DFT results

Within DFT (r2SCAN), Ag1 Bi1 Ca1 (P-62m, hexagonal) is found to have a unit cell volume (Z = 3) of 238.0 Å³.
Within RPBE, LiAu3 (Pm-3m) is found to have a unit cell volume of 69.89 Å³, a number of formula units Z of 1 and a volume per atom of 17.47 Å³.
Within DFT (r2SCAN), TbCo3B2 (P6/mmm) is found to have a unit cell volume (Z = 1) of 64.32 Å³ and a volume per atom of 10.72 Å³.
antiperovskite Cr3PtN was studied in DFT-PBEsol, where its unit cell volume (5 atoms) equals 55.55 Å³.
La2PbSe (I41/amd) was studied in r2SCAN+rVV10, where its unit cell volume (Z = 4) equals 516.8 Å³.
Nb2 O8 Sc1 Y1 (P2, monoclinic) was studied in SevenNet-l3i5+D3(BJ) (machine-learned potential), where its unit cell volume equals 147.1 Å³ and its number of formula units Z equals 1.
Within SevenNet-0 (machine-learned potential), cubic potassium trifluoromanganate is found to have a unit cell volume (5 atoms) of 77.50 Å³.
Within PBE0, Ba4 Na1 O12 Sb3 (Im-3m, cubic) is found to have a unit cell volume of 568.8 Å³ and a number of formula units Z of 2.
Within optB86b-vdW, antifluorite dimagnesium stannide (Fm-3m, cubic) is found to have a unit cell volume (12 atoms) of 310.2 Å³ and a volume per atom of 25.85 Å³.
Within DFT-PBEsol, As1 In2 P1 (R-3m, rhombohedral) is found to have a unit cell volume (hexagonal axes) of 257.6 Å³ and a number of formula units Z of 3.
Within BEEF-vdW, Al1 Hg1 I1 Se1 (P3m1, trigonal) is found to have a unit cell volume of 151.6 Å³ and a number of formula units Z of 1.
Within DFT-PBEsol, Ge3 S1 Se1 Te1 (Cm, monoclinic) is found to have a unit cell volume of 269.9 Å³ and a number of atoms in the cell of 12.
Al1 Cu1 (P-6m2, hexagonal) was studied in DFT-PBE, where its unit cell volume (2 atoms) equals 27.51 Å³.
antiperovskite Ba3SnO was studied in DFT-PBEsol, where its unit cell volume (5 atoms) equals 156.5 Å³.
Al2 Ni1 Tb1 (Cmcm, orthorhombic) was studied in DFT (r2SCAN), where its unit cell volume equals 283.7 Å³, its number of atoms in the cell equals 16 and its volume per atom equals 17.73 Å³.
Cu1 Hf1 Zr1 (P4/nmm, tetragonal) was studied in DFT-PBEsol, where its unit cell volume equals 110.3 Å³, its number of atoms in the cell equals 6 and its volume per atom equals 18.39 Å³.
Within DFT (r2SCAN), C3 Mo2 Ti1 (P6_3/mmc, hexagonal) is found to have a unit cell volume of 121.9 Å³ and a number of formula units Z of 2.
Within PET-OMAD-S (machine-learned potential), In1 N4 Sc1 Y2 (P4mm, tetragonal) is found to have a unit cell volume of 105.2 Å³, a number of formula units Z of 1 and a volume per atom of 13.15 Å³.
Within DFT (r2SCAN), TaNb2Re (Fm-3m) is found to have a unit cell volume of 270.9 Å³ and a number of atoms in the cell of 16.
Within GFN1-xTB (tight binding), ordered Si0.5Sn0.25Ge0.25 (Fmm2, orthorhombic) is found to have a unit cell volume of 415.0 Å³, a number of atoms in the cell of 16 and a volume per atom of 25.94 Å³.
Within MACE-MPA-0 (machine-learned potential), Al1 In1 O3 (Imma, orthorhombic) is found to have a unit cell volume of 205.8 Å³ and a number of atoms in the cell of 20.
Within hybrid DFT (HSE06), Au4 Ba1 Pt1 (Cmmm, orthorhombic) is found to have a unit cell volume (Z = 2) of 259.1 Å³.
Within DFT-PBEsol, orthorhombic perovskite MgTiO3 (Pnma) is found to have a unit cell volume of 195.9 Å³ and a number of atoms in the cell of 20.
K2 Mo1 Nb2 O9 (P-1, triclinic) was studied in DFT (r2SCAN), where its unit cell volume equals 366.0 Å³ and its number of atoms in the cell equals 28.